When rhombohedral BeHg3TeS3 (R3m, rhombohedral) is calculated with HSE12, the unit-cell volume (hexagonal axes, Z = 3) is 589.2 Å³.

When Nb3Sb (Pm-3n) is calculated with r²SCAN, the unit-cell volume (Z = 2) is 147.4 Å³.

We ran r²SCAN+rVV10 on rhombohedral MoTe (molybdenum telluride) (R-3m, rhombohedral) and found that its unit-cell volume (hexagonal axes) is 273.2 Å³ and its number of atoms in the cell is 12.

When FeB-type titanium monosilicide (Pnma, orthorhombic) is calculated with LDA, the unit-cell volume is 113.7 Å³ and the number of atoms in the cell is 8.

When tetragonal AgZnGaSe3 (silver zinc gallium selenide) (I-42d, tetragonal) is calculated with HSE06, the unit-cell volume (Z = 8) is 1172 Å³.

When Zn3ScGaO6 (R3m) is calculated with HSE06, the unit-cell volume (hexagonal axes, Z = 3) is 380.5 Å³.

We ran CHGNet 0.3.0 (machine-learned potential) on tetragonal Hf2SeSF4 (P4/mmm, tetragonal) and found that its unit-cell volume is 353.5 Å³ and its number of atoms in the cell is 16.

When PtPbPO6 (P312) is calculated with PBEsol, the unit-cell volume (9 atoms) is 112.1 Å³.

When rhombohedral intermetallic CoAuSn4 (R-3m, rhombohedral) is calculated with SevenNet-0 (machine-learned potential), the unit-cell volume (hexagonal axes, Z = 3) is 412.6 Å³.

When trigonal CoCu4O5 (cobalt copper oxide) (P3m1, trigonal) is calculated with PET-OMat-S (machine-learned potential), the unit-cell volume (Z = 2) is 233.6 Å³ and the volume per atom is 11.68 Å³.

We ran PBEsol on HfTi2Au9 (P-3m1) and found that its unit-cell volume is 208.2 Å³, its number of atoms in the cell is 12 and its volume per atom is 17.35 Å³.

We ran PBE+U on orthorhombic TiHfO4 (titanium hafnium oxide) (Cmmm, orthorhombic) and found that its unit-cell volume is 142.0 Å³ and its number of formula units Z is 2.

When tetragonal intermetallic PdPtCuZn (I4/mmm, tetragonal) is calculated with r²SCAN+rVV10, the unit-cell volume (Z = 4) is 214.7 Å³ and the volume per atom is 13.42 Å³.

We ran r²SCAN+rVV10 on tetragonal La4Au3Sb8 (lanthanum gold antimonide) (P-4m2, tetragonal) and found that its unit-cell volume is 410.2 Å³ and its number of formula units Z is 1.

We ran PBEsol on Fe6PtNi (P-6m2) (remark: doubtful: it relaxed to a cell whose proportions differ from the given one's by over 8%) and found that its unit-cell volume is 86.44 Å³ and its number of formula units Z is 1.

When orthorhombic Mg2GeO4 (magnesium orthogermanate) (Imma, orthorhombic) is calculated with HSE06, the unit-cell volume is 574.0 Å³, the number of atoms in the cell is 56 and the volume per atom is 10.25 Å³.

When rhombohedral GeScSbTe4 (R3m, rhombohedral) is calculated with rVV10, the unit-cell volume (hexagonal axes) is 655.6 Å³ and the number of atoms in the cell is 21.

When monoclinic V2Te3 (vanadium telluride) (P2_1/m, monoclinic) is calculated with r²SCAN, the unit-cell volume is 251.2 Å³, the number of atoms in the cell is 10 and the volume per atom is 25.12 Å³.

We ran r²SCAN on monoclinic Ni2GaSe2S (Cc, monoclinic) and found that its unit-cell volume (24 atoms) is 472.6 Å³ and its volume per atom is 19.69 Å³.

We ran HSE06 on hexagonal ScTiN (scandium titanium nitride) (P-6m2, hexagonal) and found that its unit-cell volume (Z = 2) is 82.60 Å³.

When tetragonal intermetallic Y6Au4AlGa (I4/mmm, tetragonal) is calculated with PBEsol, the unit-cell volume is 538.1 Å³, the number of atoms in the cell is 24 and the volume per atom is 22.42 Å³.

When tetragonal intermetallic TaAl (P4/mmm, tetragonal) is calculated with WC, the unit-cell volume (Z = 1) is 32.90 Å³ and the volume per atom is 16.45 Å³.

When bcc molybdenum is calculated with spline MEAM (force field), the unit-cell volume (2 atoms) is 31.78 Å³ and the volume per atom is 15.89 Å³.

We ran vdW-DF3-opt2 on rock-salt barium oxide (Fm-3m, cubic) and found that its unit-cell volume (8 atoms) is 168.2 Å³.

When Fe4Pd5 (I4/mmm) is calculated with PBEsol, the unit-cell volume is 241.0 Å³, the number of atoms in the cell is 18 and the volume per atom is 13.39 Å³.

When LaZr2CoIr (Cmcm) is calculated with r²SCAN+rVV10, the unit-cell volume is 424.3 Å³ and the number of formula units Z is 4.

When monoclinic CaGe4O9 (C2, monoclinic) is calculated with PBEsol, the unit-cell volume (28 atoms) is 338.7 Å³.

When rhombohedral Ba4PbZr2PoO12 (R3, rhombohedral) is calculated with r²SCANh, the unit-cell volume (hexagonal axes, 60 atoms) is 927.0 Å³.

We ran BEEF-vdW on tetragonal BeMgZn2S4 (beryllium magnesium zinc sulfide) (P-42m, tetragonal) and found that its unit-cell volume (8 atoms) is 155.7 Å³.

When cubic TiO (titanium monoxide) (Fm-3m, cubic) is calculated with GFN1-xTB (tight binding), the unit-cell volume is 81.51 Å³ and the number of atoms in the cell is 8.

We ran r²SCAN+rVV10 on triclinic Cu3AuGa4Te8 (copper gold gallium telluride) (P1, triclinic) and found that its unit-cell volume is 440.6 Å³ and its number of atoms in the cell is 16.

When trigonal NbW3CrN5 (niobium tungsten chromium nitride) (P3m1, trigonal) is calculated with PET-OMat-S (machine-learned potential), the unit-cell volume (Z = 1) is 102.1 Å³ and the volume per atom is 10.21 Å³.